compound; space group; system; theory; remark; result
YScO4; Cm, monoclinic; O-site vacancy (V_O), 2a position, fractional coordinates 0.33, 0, 0.1, equilibrated with the crystal's decomposition phases; r²SCAN with HSE06 band edges; -; "defect formation energy at the valence band maximum (q = +2) 0.76 eV; defect formation energy at the valence band maximum (q = 0) 0.44 eV; defect formation energy at the valence band maximum (q = -1) 3.00 eV; defect formation energy at the valence band maximum (q = -2) 5.56 eV"
Sn2NbS6; C2/m, monoclinic; -; DFT-LDA; doubtful: it includes the strain energy of another functional's geometry; formation energy -0.7 eV per atom
bcc W(110)/hexagonal WS2(0001) contact; -; -; r²SCAN+rVV10 with HSE06 band edges; this method failed a lab check: a barrier's change between two metals on one substrate; "n-type SBH 0.60 eV; p-type SBH 0.90 eV"
CrCu2S4; I-42m, tetragonal; -; HSE06 + spin-orbit coupling; -; "undoped Seebeck coefficient at 600 K 538 uV/K; undoped Seebeck coefficient at 900 K 428 uV/K"